First-principles data

Within r2SCAN, Ag3Ga2AlS6 (silver gallium aluminum sulfide) in I-4, No. 82 is found to have a volume of the unit cell (Z = 4) of 1026 Å³. Within r2SCAN, Pb4ZnS3Se2 in R3m, No. 160 is found to have a volume of the unit cell (hexagonal axes, Z = 3) of 779.9 Å³.